{"compound": "LaBi3S6", "space_group": "Pmn21", "method": "HSE06", "calculated smallest valence-to-conduction band separation at the same k-point [eV]": 2.06, "calculated energy gap including spin-orbit interaction [eV]": 1.43}
{"compound": "ilmenite KSbO3", "method": "r²SCANh", "calculated smallest valence-to-conduction band separation at the same k-point [eV]": 4.78, "ρ_calc [g/cc]": 4.55}
{"compound": "BaSrCu4O4 (barium strontium copper oxide)", "space_group": "I-4m2", "method": "HSE06", "calculated smallest valence-to-conduction band separation at the same k-point [eV]": 2.94}
{"compound": "Y2CoAlO6 (yttrium cobalt aluminum oxide)", "space_group": "P21/m", "method": "PBE", "calculated smallest valence-to-conduction band separation at the same k-point [eV]": 0.74}